Computed values

| Crystal | Symmetry | Case | Method | Remark | Result | expt. |
|---|---|---|---|---|---|---|
| Hf₁₂N₇Ti | R3̄ | - | r²SCAN | - | product of resistivity and electron mean free path along the least favourable axis 28.2 ×10⁻¹⁶ Ω m² | - |
| CuZnHgBSe4 | I-4 | +0.5% uniaxial strain along [100] | LC-ωPBE | - | calculated energy gap 5.80 eV | - |
| AgIn₅Se₈ | P4̄2m | - | r2SCAN+rVV10 | - | enthalpy of formation -0.62 eV/atom | - |
| Ba₂Cu₂PaSe₅ | C2/m | - | r2SCAN+rVV10 | - | calculated direct gap Eg^dir 0.36 eV; calculated band gap with SOC 0.20 eV | - |
| GeIrMg₄ | C2/c | - | r²SCAN | - | volume 20.6 A^3/atom | - |
| 2H-ScCuO2 | P63/mmc | - | DFT-LDA | - | calculated largest gap near EF 2.344 eV; calculated energy gap between occupied and unoccupied states 2.344 eV | ScCuO2 (phase not stated): band gap 3.5 eV |
| Y3Rh2Ga | P4/mmm | - | r²SCAN | - | elastic stiffness constant C11 138 GPa; elastic stiffness constant C12 89.9 GPa; elastic stiffness constant C13 72.9 GPa; elastic stiffness constant C33 124 GPa; elastic stiffness constant C44 36.8 GPa; elastic stiffness constant C66 44.9 GPa | - |
| amorphous Ge–S (38 at.% Ge and 62 at.% S) | - | - | r2SCAN+rVV10 | a learned potential made the glass | high-frequency dielectric constant 5.33; zero-frequency dielectric constant 8.62 | - |
| amorphous Ni59Al22Nb12W7 | - | - | r²SCAN | a learned potential made the glass; some cells are partly ordered | harmonic vibrational heat capacity per unit mass at 100 K 0.206 J/g·K; harmonic vibrational heat capacity per unit mass at 150 K 0.279 J/g·K; harmonic vibrational heat capacity per unit mass at 200 K 0.317 J/g·K; harmonic vibrational heat capacity per unit mass at 250 K 0.339 J/g·K; harmonic vibrational heat capacity per unit mass at room temperature 0.352 J/g·K; harmonic vibrational heat capacity per unit mass at 400 K 0.366 J/g·K | - |
| Sc4PtGe3 | Pmm2 | - | r²SCAN | - | imaginary part of the interband dielectric function at 0.5 eV 45; imaginary part of the interband dielectric function at 0.75 eV 42; imaginary part of the interband dielectric function at 1 eV 35; imaginary part of the interband dielectric function at 1.25 eV 25; imaginary part of the interband dielectric function at 1.5 eV 22; imaginary part of the interband dielectric function at 2 eV 17 | - |
| Ag₈Pd₄Sr | I4/mmm | - | r²SCAN | - | unscreened free-carrier plasma energy ħω_p 5.19 eV; smallest principal value of unscreened ħω_p 5.10 eV; lowest plasmon excitation energy 7.12 eV; Q_LSP (−ε′/ε″) at 633 nm 0.54; solar absorptance of an opaque sample 34 %; light transmittance τv of a 10 nm layer 38 % | - |
| B₆CaCo₂ | Immm | - | r²SCAN | - | intensity reflection coefficient at 450 nm 39 %; intensity reflection coefficient at 550 nm 48 %; intensity reflection coefficient at 633 nm 51 %; intensity reflection coefficient at 650 nm 53 % | - |